## Cd$_{3}$MgSSe$_{3}$ (Pm, no. 6)
DFT (r2SCAN) results
unit cell volume: 218.1 Å³
number of formula units Z: 1
volume per atom: 27.26 Å³

## TbNiGa (Pnma, no. 62)
DFT (PBE) results
unit cell volume: 217.1 Å³
number of formula units Z: 4

## PbSrHf2O6 (Pmm2)
SevenNet-l3i5 (machine-learned potential) results
unit cell volume: 144.2 Å³
number of formula units Z: 1
volume per atom: 14.42 Å³

## Zn$_{4}$HfSiO$_{8}$ (I-4, no. 82)
DFT (PBE) results
unit cell volume: 361.5 Å³
number of atoms in the cell: 28

## Fr$_{2}$BiP$_{2}$ (Fmmm, no. 69)
hybrid DFT (HSE06) results
unit cell volume (Z = 8): 1767 Å³

## CsLiHgTe$_{2}$ (I-4m2, no. 119)
DFT-LDA results
unit cell volume (10 atoms): 308.3 Å³

## A15 V3Au (Pm-3n)
CHGNet 0.3.0 (machine-learned potential) results
unit cell volume (8 atoms): 116.2 Å³

## Sc5MgIn3 (P63/mcm)
DFT (r2SCAN) results
unit cell volume (Z = 2): 409.7 Å³

## YFeB (P4/nmm, no. 129)
DFT (r2SCAN) results
unit cell volume (6 atoms): 95.45 Å³

## Si$_{2}$H$_{5}$Cl$_{2}$ (P1, no. 1)
r2SCAN+D4 results
unit cell volume: 323.1 Å³
number of formula units Z: 2

## HgSiO$_{3}$ (P6$_{3}$/m, no. 176)
r2SCAN0 results
unit cell volume (30 atoms): 548.1 Å³
volume per atom: 18.27 Å³

## PdO$_{2}$ (P-3m1, no. 164)
DFT (r2SCAN) results
unit cell volume: 35.40 Å³
number of atoms in the cell: 3

## Y2ScAgO (P4/mmm)
DFT (r2SCAN) results
unit cell volume (Z = 1): 99.45 Å³

## Sr$_{2}$H$_{3}$NO$_{6}$ (P-62m, no. 189)
MACE-MPA-0 (machine-learned potential) results
unit cell volume (12 atoms): 142.0 Å³

## TiVC2 (R3m)
DFT (PBEsol) results
unit cell volume (hexagonal axes, 12 atoms): 114.1 Å³
volume per atom: 9.512 Å³

## Y2Cu4AlGe3 (P-4m2)
DFT (r2SCAN) results
unit cell volume: 166.0 Å³
number of formula units Z: 1
volume per atom: 16.60 Å³

## HfPtSe$_{4}$ (P2/m, no. 10)
PBE+D3(BJ) results
unit cell volume (6 atoms): 134.4 Å³
volume per atom: 22.40 Å³

## ScHfRu$_{2}$ (Fm-3m, no. 225)
r2SCAN+rVV10 results
unit cell volume: 261.4 Å³
number of atoms in the cell: 16

## NaCu$_{3}$TiS$_{4}$ (P-43m, no. 215)
DFT (r2SCAN) results
unit cell volume: 176.9 Å³
number of atoms in the cell: 9

## Janus PtSSe
PBE+D3(BJ) results
unit cell volume: 55.13 Å³
number of formula units Z: 1

## TlInCl$_{2}$ (P4/mmm, no. 123)
r2SCAN+rVV10 results
unit cell volume (Z = 1): 108.3 Å³

## AlAs
DFT (r2SCAN) results
unit cell volume: 182.9 Å³
number of atoms in the cell: 8

## In$_{2}$CoNiBi$_{2}$ (R3m, no. 160)
PET-OMat-S (machine-learned potential) results
unit cell volume (hexagonal axes): 397.4 Å³
number of formula units Z: 3
volume per atom: 22.08 Å³

## α-Fe$_{2}$O$_{3}$ (R-3c, no. 167)
DFT (r2SCAN) results
unit cell volume (hexagonal axes, Z = 6): 309.8 Å³

## Au$_{3}$Mg (I4/mmm, no. 139)
BEEF-vdW results
unit cell volume: 147.0 Å³
number of atoms in the cell: 8

## Cd$_{2}$ZnS$_{2}$Se (Cmc2$_{1}$, no. 36)
DFT (PBEsol) results
unit cell volume: 573.1 Å³
number of formula units Z: 4

## K$_{3}$BiS$_{4}$ (Cmc2$_{1}$, no. 36)
PET-OMat-S+D3(BJ) (machine-learned potential) results
unit cell volume (32 atoms): 910.4 Å³
volume per atom: 28.45 Å³

## CoTeI (C2/m, no. 12)
rVV10 results
unit cell volume: 320.2 Å³
number of formula units Z: 4
volume per atom: 26.68 Å³

## Sc$_{2}$SbSe (R-3m, no. 166)
DFT (PBEsol) results
unit cell volume (hexagonal axes, Z = 3): 263.4 Å³

## Sc5CuSe5S3 (Cm)
hybrid DFT (HSE06) results
unit cell volume: 647.2 Å³
number of atoms in the cell: 28

## low quartz (SiO$_{2}$)
Vashishta (force field) results
unit cell volume (9 atoms): 113.2 Å³
volume per atom: 12.58 Å³

## Pt$_{2}$BrCl$_{5}$I$_{2}$ (Cm, no. 8)
r2SCAN+D3(BJ) results
remark: doubtful
unit cell volume: 513.3 Å³
number of formula units Z: 2